EAM (force field) gives Pt₄NiPd₅Cu₂ in #139 a unit-cell volume of 335.5 Å³ and a number of formula units Z of 2.
PET-MAD-S 1.6 (machine-learned potential) predicts that CdZnTe₂ in #115 has a unit-cell volume of 126.8 Å³, a number of atoms in the cell of 4 and a volume per atom of 31.70 Å³.
PET-OMat-S (machine-learned potential) predicts that SrRuFeO6 in P312 has a unit-cell volume (9 atoms) of 126.2 Å³.
HSEsol gives MgScZr in #107 a unit-cell volume (6 atoms) of 138.0 Å³ and a volume per atom of 23.00 Å³.
vdW-DF3-opt2 predicts that beta-MgMoO4 in C2/m has a unit-cell volume of 648.0 Å³ and a number of formula units Z of 8.
PET-OMat-S (machine-learned potential) gives Ru2NiCu in R-3m a unit-cell volume (hexagonal axes) of 153.1 Å³, a number of atoms in the cell of 12 and a volume per atom of 12.76 Å³.
DFT (PBEsol) gives MgNi₆As₃P in #187 a unit-cell volume (11 atoms) of 140.1 Å³ and a volume per atom of 12.74 Å³.
r2SCAN meta-GGA predicts that Pt₄Ag₃Au₅ in #8 has a unit-cell volume (Z = 2) of 396.5 Å³.
DFT-LDA predicts that Tm₄CdHgS₈ in #216 has a unit-cell volume of 1308 Å³ and a number of formula units Z of 4.
r2SCAN meta-GGA predicts that α-Hf has a unit-cell volume of 44.70 Å³ and a number of atoms in the cell of 2.
r2SCAN-L gives YLuV₂Se₈ in #82 a unit-cell volume of 594.8 Å³ and a number of formula units Z of 2.
DFT (PBEsol) predicts that RuNi₃Ge₂ in #26 has a unit-cell volume (12 atoms) of 145.6 Å³.
DFT-LDA predicts that W₄C₂SiGe in #187 has a unit-cell volume (8 atoms) of 102.3 Å³.
r2SCAN+rVV10 gives HgBe₄Te₅ in #82 a unit-cell volume of 488.0 Å³ and a number of atoms in the cell of 20.
DFT (PBE) predicts that Na₂Ca₃Bi₃ in #193 has a unit-cell volume of 530.1 Å³ and a number of atoms in the cell of 16.
DFT-LDA gives Mo₆PtAg in #200 a unit-cell volume of 119.9 Å³ and a number of formula units Z of 1.
DFT (PBEsol) predicts that hcp Ag has a unit-cell volume (2 atoms) of 33.43 Å³.
r2SCAN+rVV10 gives CdIn₂SnAs₄ in #121 a unit-cell volume of 448.8 Å³ and a number of formula units Z of 2.
r2SCAN meta-GGA predicts that La₄FeIr₅ in #5 has a unit-cell volume (Z = 2) of 436.2 Å³ and a volume per atom of 21.81 Å³.
HSE06+D3 gives InGaSeS₂ in #164 a unit-cell volume of 226.8 Å³ and a number of formula units Z of 2.
vdW-DF3-opt2 gives Ta2PdS6 in C2/m a unit-cell volume (18 atoms) of 345.2 Å³.
PBE+U gives MnAsO₄F in #62 a unit-cell volume of 365.7 Å³, a number of formula units Z of 4 and a volume per atom of 13.06 Å³.
r2SCAN meta-GGA gives MgAuGa₂ in #63 a unit-cell volume of 286.6 Å³, a number of atoms in the cell of 16 and a volume per atom of 17.91 Å³.
r2SCAN meta-GGA predicts that Ti₅SbP₂ in #140 has a unit-cell volume (Z = 4) of 505.3 Å³.